crystal, space group, theory, energy above the convex hull [meV/atom], cohesive energy [eV atom⁻¹], mass per unit volume [g cm⁻³], formation enthalpy with spin-orbit coupling [eV atom⁻¹]
CuIBr5, "P-1, #2", r2SCAN+rVV10, 70, 1.99, 4.07, -0.135